Simulation summary

CoCa5O6 (C2/m, no. 12)
functional: r²SCAN+U
mean Bader basin volume (Ca): 11.3 Å³
mean Bader basin volume (Co): 10.9 Å³
mean Bader basin volume (O): 14.8 Å³

La2MgSn2 (P4/mbm)
functional: r2SCAN meta-GGA
mean Bader basin volume (La): 26.6 Å³
mean Bader basin volume (Mg): 17.2 Å³
mean Bader basin volume (Sn): 40.7 Å³